Formula	Symmetry	Functional	Remark	Result
orthorhombic intermetallic RuCoNi2Al4	Amm2, orthorhombic	PBEsol	-	magnetic moment 0.36 μB/formula unit
Li2Pd2H5	P4/mmm	PBEsol	-	total magnetization 0.00 μB per formula unit
triclinic PtSeI	P-1, triclinic	rev-vdW-DF2	-	magnetic moment per formula unit 0.00 μB
Cs2BiInBr6	I4/m	r²SCAN+rVV10	-	magnetic moment 0.00 μB/formula unit
rhombohedral intermetallic Mg4Ni5Ga6	R3m, rhombohedral	PBE	-	net magnetic moment 0.00 μB per formula unit
tetragonal barium titanium selenide Ba3Ti2Se6	I4/mmm, tetragonal	HSE06	doubtful: the run may have ended in a false, metastable or unconverged electronic or spin state; another spin order may be lower	net magnetic moment 1.61 μB per formula unit
LiFe3Al4	I4/mmm	PBEsol	-	total magnetic moment 0.63 μB per formula unit
monoclinic GdVAs30Te16Se32	Cm, monoclinic	r²SCAN+rVV10	the magnetic order is undecided	net magnetic moment per f.u. 5.00 Bohr magnetons
monoclinic thallium cadmium telluride Tl2CdTe2	P21/c, monoclinic	r²SCAN+rVV10	-	magnetic moment 0.00 μB per formula unit
CsCl-type GdAl	Pm-3m	r2SCAN	-	total magnetic moment per formula unit 0.00 μB
RbInS2	I-42d	r2SCAN	-	magnetic moment 0.00 μB per formula unit
Cs2AuHg	Amm2	r2SCAN	-	net magnetic moment 0.00 μB per formula unit